First-principles data

We ran r2SCAN on ScVCo in Imma and found that its Drude plasma frequency is 3.61 eV, its RMS Fermi velocity is 3.10 ×10⁵ m/s, its ρ_0λ product is 12.5 ×10⁻¹⁶ Ω m², its minimum plasma energy ħω_p is 3.21 eV, its largest principal value of ω_p is 4.28 eV and its resistivity–mean free path product along the best axis is 8.71 ×10⁻¹⁶ Ω m².
We ran r2SCAN+U on AgNiF3 in R-3c and found that its V_zz(F) is 8.16 ×10²¹ V/m² and its electric field gradient asymmetry η at the fluorine nucleus is 0.34.
We ran r2SCAN on PbCd3SeTe3 in Pmm2 and found that its calculated bandgap is 1.38 eV.
When Sc5Co4In in P4/mmm is calculated with r2SCAN, the reflectance at 450 nm is 50 %, the reflectance at 550 nm is 46 %, the reflectance at 633 nm is 44 % and the reflectance at 650 nm is 44 %.
When PrVO4 in I41/amd (at 300 K) is calculated with r2SCAN, the grain-interior phonon thermal conductivity parallel to a at 100 nm grain size is 5.5 W m⁻¹ K⁻¹, the b-axis κ_ph within one 100 nm crystallite is 5.5 W m⁻¹ K⁻¹ and the κ_L along c in a single 100 nm grain is 7.3 W m⁻¹ K⁻¹.
When Co5Al in P-62m is calculated with LDA, the total magnetic moment per atom is 1.02 μB/atom.
We ran r2SCAN on Li4Pu3HfS8 in R-3m and found that its saturation magnetic polarisation J_s is 0.57 T and its electron spin polarisation at ε_F is 100 %.
We ran r2SCAN with spin–orbit coupling on hole-type charge carriers in double perovskite Cs2NaErCl6 and found that its S at carrier concentration 1e+18 cm⁻³ and T = 300 K is 736 μV K⁻¹, its S at carrier concentration 1e+19 cm⁻³ and T = 300 K is 538 μV K⁻¹, its S at carrier concentration 1e+20 cm⁻³ and T = 300 K is 341 μV K⁻¹ and its S at carrier concentration 1e+21 cm⁻³ and T = 300 K is 149 μV K⁻¹.
We ran HSE06 on Nb2Ni3Co in R-3m (at 5 GPa) and found that its V/N is 12.3 Å3/atom.
When BaPd2 in P6/mmm is calculated with LDA, the lowest ω_opt(Γ) (< 0 if imaginary) is 78.51 cm^-1.
We ran LDA on ZrIn3 in I4/mmm (+2.4% biaxial strain in the (001) plane) and found that its V/N is 21.6 Å3/atom.
We ran r2SCAN on wurtzite-stannite Cu2CdSiSe4 and found that its electronic dielectric constant is 8.15, its ionic dielectric constant ε_ion is 2.47, its real part of the refractive index is 2.85, its optical anisotropy Δn is 0.077, its reflectivity below the band gap is 0.231 and its clamped-ion polarisability is 30.1 Å³ per formula unit.